Calculated properties

- PuAu2Zn3 (space group P6/mmm, hexagonal): r2SCAN DOS at E_F with SOC 0.77 per eV per atom
- C14 Laves phase ThTc2: r2SCAN electronic density of states at the Fermi level N(E_F) 0.74 per eV per atom
- Sr3Cu4 (space group Cmcm, orthorhombic): r2SCAN elastic constant C44 17.1 GPa, elastic constant C55 27.7 GPa, elastic constant C66 18.2 GPa
- V2AlC/SiGe (110) Schottky contact: r2SCAN with HSE06 band edges (remark: this method failed its lab check) n-type Schottky barrier 0.51 eV, p-type Schottky barrier 0.52 eV
- RuGa (space group P4/mmm, tetragonal), biaxially strained by -1.5% in the (001) plane: SOGGA11 N(E) within ~0.4 eV of E_F 0.799 states/eV per atom
- Y4NiAl (space group P21/m, monoclinic): r2SCAN mean atomic volume 25.6 Å^3/atom
- YRh/Ge (001) Schottky contact: r2SCAN with HSE06 band edges (remark: this method failed its lab check) n-type Schottky barrier 0.35 eV, p-type Schottky barrier 0.31 eV
- Na4Al3Ge3O12I (space group P-43n): r2SCAN closest Ge–O contact distance 1.74 angstrom, closest Al–O contact distance 1.75 angstrom, closest Na–O contact distance 2.31 angstrom, closest Na–I contact distance 3.07 angstrom
- KAgNpS3 (space group Cmcm): r2SCAN net spin moment 0.50 μ_B/atom
- (001) thallium astatide surface (space group Fm-3m, cubic), 7.0 Å thick film: HISS (remark: doubtful: the k-points may have missed a band edge, or a crossing of bands) surface EA 2.72 eV
- α-zinc phosphide, with r2SCAN cell and atomic positions: TASK computed bandgap 1.11 eV; vs measured: band gap = 1.5 eV (300 K, direct)
- HgZrF6 (space group Fm-3m): r2SCAN conduction-band effective mass 0.86 m0